Calculated properties

Formula, Space group, Functional, Result
HgSnAs2, Pmn2_1, SevenNet-0 (machine-learned potential), cell volume 242.7 Å³; number of atoms in the cell 8; volume per atom 30.34 Å³
PtSe2 (platinum diselenide), P6_3/mmc, PBE+D3(BJ), cell volume 121.3 Å³; number of formula units Z 2
calcite-type zinc carbonate, -, DFT (PBEsol), cell volume (hexagonal axes) 280.0 Å³; number of formula units Z 6; volume per atom 9.332 Å³
EuMg2Sb2, P-3m1, RPBE, cell volume (5 atoms) 154.2 Å³; volume per atom 30.84 Å³
Nb4AlC3 MAX phase, -, SCAN, cell volume (16 atoms) 206.6 Å³
TcGe, Pm-3m, DFT (r2SCAN), cell volume (Z = 1) 28.04 Å³; volume per atom 14.02 Å³
V2FeGa, Ama2, DFT (r2SCAN), cell volume (Z = 4) 205.6 Å³; volume per atom 12.85 Å³
TaW2MoAs4, Amm2, DFT (PBEsol), cell volume 258.3 Å³; number of atoms in the cell 16